DFT results

DFT (r2SCAN) run on Cu4Sr3Zn4 (Immm) finished: 4d-projected local density of states at the Fermi level per eV per strontium atom = 0.67, 3d-projected local density of states at the Fermi level per eV per copper atom = 0.067, 3d-projected local density of states at the Fermi level per eV per zinc atom = 0.006
DFT (r2SCAN) run on PrRuSi2 (P21/m) finished: 5d-projected local density of states at the Fermi level per eV per praseodymium atom = 0.55, 4d-projected local density of states at the Fermi level per eV per ruthenium atom = 0.45, 3p-projected local density of states at the Fermi level per eV per silicon atom = 0.21
DFT (r2SCAN) run on Cu2HgSSe3Sn (Cm) finished: 3d-projected local density of states at the Fermi level per eV per copper atom = 0.011, 5d-projected local density of states at the Fermi level per eV per mercury atom = 0.001, 5s-projected local density of states at the Fermi level per eV per tin atom = 0.00, 5p-projected local density of states at the Fermi level per eV per tin atom = 0.00, 4p-projected local density of states at the Fermi level per eV per selenium atom = 0.007, 3p-projected local density of states at the Fermi level per eV per sulfur atom = 0.006
DFT (r2SCAN) run on NbZnZr6 (Fmmm) finished: 4d-projected local density of states at the Fermi level per eV per zirconium atom = 1.00, 4d-projected local density of states at the Fermi level per eV per niobium atom = 1.16, 3d-projected local density of states at the Fermi level per eV per zinc atom = 0.014